First-principles data

crystal & space group & functional & result \\
\hline
WC-type ZrTe & - & vdW-DF-C09 & volume of the conventional unit cell 47.77 Å³; number of atoms in the cell 2 \\
InGaO$_3$ II & - & LAK & unit cell volume 118.3 Å³; number of atoms in the cell 10; volume per atom 11.83 Å³ \\
tetragonal ordered Sn$_{0.2}$Si$_{0.3}$Ge$_{0.5}$ & I$\bar{4}$m2, #119 & GFN1-xTB (tight binding) & volume of the unit cell 496.4 Å³; number of atoms in the cell 20 \\
orthorhombic ZrGe & Cmcm, #63 & HSE06 & conventional cell volume 148.5 Å³; number of atoms in the cell 8 \\
trigonal CdHgZn$_4$O$_6$ & P3m1, #156 & LDA & cell volume V 152.9 Å³; number of formula units Z 1; volume per atom 12.74 Å³ \\
Sn7C & P-43m & PET-OMAD-S (machine-learned potential) & cell volume V (Z = 1) 232.4 Å³; volume per atom 29.05 Å³ \\
1:2 ordered perovskite Ba$_3$MgTa$_2$O$_9$ & - & rVV10 & conventional cell volume 211.5 Å³; number of formula units Z 1 \\
hexagonal HfZrN$_2$ & P6$_3$/mmc, #194 & rSCAN & conventional cell volume 94.31 Å³; number of formula units Z 2 \\
tetragonal Cu$_2$Sb$_2$O$_2$SSe & P4mm, #99 & r²SCAN+D3(BJ) & volume of the unit cell (8 atoms) 123.5 Å³ \\
orthorhombic K$_2$MnS$_2$ & Ibam, #72 & r²SCAN+rVV10 & cell volume V (20 atoms) 522.6 Å³ \\
Nb3Ir & Pm-3n & MACE-MPA-0 (machine-learned potential) & volume of the unit cell (8 atoms) 138.9 Å³ \\
orthorhombic CuGaS$_2$ & Pna2$_1$, #33 & r2SCAN & unit cell volume 297.8 Å³; number of formula units Z 4 \\
cubic Ba$_4$SO$_3$ & P$\bar{4}$3m, #215 & PBEsol & volume of the unit cell 230.4 Å³; number of atoms in the cell 8; volume per atom 28.81 Å³ \\
V3N & P6322 & HSE06 & unit cell volume (Z = 2) 89.24 Å³; volume per atom 11.16 Å³ \\
tetragonal ordered PbS$_{0.5}$Se$_{0.5}$ & P4/mmm, #123 & rev-vdW-DF2 & unit-cell volume (4 atoms) 111.8 Å³ \\
gamma-CuTi-type ZrAg & - & BEEF-vdW & cell volume V (Z = 2) 82.64 Å³ \\
rhombohedral Ba$_3$Ni$_2$O$_4$(PO$_4$)$_2$ & R$\bar{3}$m, #166 & r²SCAN+U & volume of the unit cell (hexagonal axes) 1587 Å³; number of formula units Z 6; volume per atom 13.92 Å³ \\
orthorhombic ZrTi$_5$ & Cmmm, #65 & r2SCAN & unit cell volume 220.6 Å³; number of atoms in the cell 12 \\
tetragonal ordered Zr$_{0.5}$Ti$_{1.5}$AgCu & I4mm, #107 & BEEF-vdW & conventional cell volume (16 atoms) 270.4 Å³ \\
orthorhombic Ge$_7$C & Pmn2$_1$, #31 & PBEsol & unit cell volume (Z = 2) 316.0 Å³; volume per atom 19.75 Å³ \\
tetragonal Cu$_3$Sn$_2$Sb & P4/mmm, #123 & PBEsol & unit-cell volume (6 atoms) 109.2 Å³ \\
hexagonal Nb$_4$BC$_7$ & P$\bar{6}$m2, #187 & r2SCAN & cell volume V (Z = 1) 109.0 Å³ \\
monoclinic TlSbP$_2$Se$_6$ & P2$_1$, #4 & r²SCAN+rVV10 & unit cell volume 540.6 Å³; number of formula units Z 2 \\
tetragonal Pd$_4$Pt$_5$ & I4/mmm, #139 & PET-OMat-S (machine-learned potential) & volume of the conventional unit cell 277.5 Å³; number of formula units Z 2 \\
Na3Bi3US8 & R-3m & r²SCAN+rVV10 & cell volume (hexagonal axes, Z = 3) 1126 Å³ \\
monoclinic Co$_5$Cu$_2$ & C2/m, #12 & PBEsol & unit cell volume 149.2 Å³; number of formula units Z 2 \\
TlBi25O39 & P1 & r²SCAN+rVV10 & unit cell volume (65 atoms) 1059 Å³; volume per atom 16.29 Å³ \\
rock-salt ZrO & Fm-3m & PBEsol & cell volume 93.38 Å³; number of atoms in the cell 8 \\
Li3LuBi2 & P-3m1 & r2SCAN & conventional cell volume (Z = 1) 132.3 Å³ \\
hexagonal AgCoO$_2$ & P6$_3$/mmc, #194 & PET-OMat-S (machine-learned potential) & cell volume V 178.5 Å³; number of formula units Z 4 \\
hexagonal ZrMn$_6$Pb$_2$Sn$_2$P$_2$ & P6/mmm, #191 & r2SCAN & cell volume (13 atoms) 250.0 Å³ \\
SnSe2 & I-42d & r²SCANh & unit-cell volume (Z = 4) 388.9 Å³ \\